First-principles data

| formula | symmetry | system | theory | remark | result |
|---|---|---|---|---|---|
| HfSnS3 | Pnma | S vacancy, site 4c at 0.27 0.25 0.22, in the growth that favours it most | r2SCAN+rVV10 with HSE06 band edges | further charges may be stable | formation energy at the VBM for charge state +2 0.17 eV; formation energy at the VBM for charge state +1 0.84 eV; formation energy at the VBM for charge state 0 1.79 eV |
| 3R β-CuSCN | No. 160 | S_i center, μi fixed by the host's decomposition phases | r2SCAN with HSE06 band edges | - | formation energy at the VBM for charge state 0 1.82 eV; formation energy at the VBM for charge state -1 3.06 eV; formation energy at the VBM for charge state -2 5.18 eV |
| tetragonal ordered LaAg2In0.5Ga1.5 | No. 115 | - | r²SCAN | - | La 5d electron count per atom (filled states) 2.1; centroid of the occupied La 5d PDOS (EF = 0) -1.99 eV; La 4f electron count per atom (filled states) 0.1; centroid of the occupied La 4f PDOS (EF = 0) -1.52 eV; Ag 4d electron count per atom (filled states) 9.7; centroid of the occupied Ag 4d PDOS (EF = 0) -5.20 eV |
| orthorhombic Na4LiVI8 (sodium lithium vanadium iodide) | No. 65 | - | r2SCAN+U+rVV10 | - | electric field gradient Vzz at Na 0.166 ×10²¹ V/m²; Na quadrupolar asymmetry parameter ηQ 0.80; unsigned quadrupole coupling constant (QCC) of Na 0.417 MHz; Na NQR frequency ν_NQR (highest line) 0.230 MHz; electric field gradient Vzz at Li -0.062 ×10²¹ V/m²; Li quadrupolar asymmetry parameter ηQ 0.49 |
| rhombohedral CsCdP7 (cesium cadmium phosphide) | No. 146 | - | r2SCANh | - | atomic volume 31.1 Å^3/atom |
| rhombohedral Cu2Sb3 (copper antimonide) | No. 167 | - | r²SCAN | - | mean Cu Bader volume 14.0 Å3; mean Sb Bader volume 26.6 Å3 |
| Ru7Co | Fm-3m | - | HSE | - | density of states N(E) averaged over approximately EF ± 0.2 eV 0.785 states/eV per atom; C11 574.5 GPa; C12 231.2 GPa |
| tetragonal Sc-Hf-Au compound Sc4HfAu5 | No. 123 | - | r²SCAN | - | mean Sc Bader volume 11.0 Å3; mean Hf Bader volume 14.6 Å3; mean Au Bader volume 27.1 Å3 |
| orthorhombic Ba-Sr compound Ba5Sr7 | No. 25 | - | r²SCAN | - | cohesive energy (E_coh) 1.91 eV per atom; ρ_calc 2.92 g/cc |
| orthorhombic Sr-Pd-Pt-Bi compound Sr2PdPtBi4 | No. 38 | - | r2SCAN+rVV10 | - | optical dielectric constant (real part, 633 nm) -1.8; absorptive part ε2 of the complex permittivity for 633 nm light 12 |
| triclinic ordered GeSe0.25S0.75 | No. 2 | F_Se center, in the growth environment that most promotes this defect | r2SCAN+rVV10 with HSE06 band edges | further charges may be stable | formation energy at the VBM for charge state +1 0.42 eV; formation energy at the VBM for charge state 0 1.51 eV; formation energy at the VBM for charge state -1 2.59 eV |
| Sr7SnN6 | Pbcn | - | r²SCAN | - | formation energy from the elements -0.69 eV per atom |
| CuPt-ordered In0.5Al0.5P | No. 160 | - | PET-OMat-S+D3(BJ) (machine-learned potential) | - | min. optical phonon freq. at Γ (imag. as negative) 67.47 cm^-1; average lattice thermal conductivity at 300 K 33.52 W/m-K; phonon thermal conductivity κph in the plane normal to c at 300 K 36.94 W/m-K; lattice thermal conductivity in the c direction at 300 K 26.68 W/m-K; Tr(κL)/3 at 300 K with zero isotopic mass variance 33.63 W/m-K |
| trigonal NiAuAs2 (nickel gold arsenide) | No. 164 | - | r²SCAN | - | bulk modulus B0 122 GPa |
| lithium gallosilicate bromide sodalite (Li4Ga3Si3O12Br) | - | - | r²SCAN | - | unsigned quadrupole coupling constant (QCC) of Ga 3.74 MHz; Ga NQR frequency ν_NQR (highest line) 1.87 MHz; electric field gradient Vzz at Si 0.57 ×10²¹ V/m²; Si quadrupolar asymmetry parameter ηQ 0.00; electric field gradient Vzz at O 6.82 ×10²¹ V/m²; O quadrupolar asymmetry parameter ηQ 0.89 |
| hexagonal Li5Ni3N3 (lithium nickel nitride) | No. 189 | - | r²SCAN | metallic, and in good metals electrons carry most of the heat | electronic contribution to the thermal conductivity (WF law, PBEsol, 300 K) 220 W/m-K; B/G 1.63; vl 6.70 km s⁻¹; shear wave velocity 3.89 km s⁻¹; mean sound speed 4.32 km s⁻¹; θ_Debye 572 K; minimum lattice contribution to the thermal conductivity 1.6 W/m-K |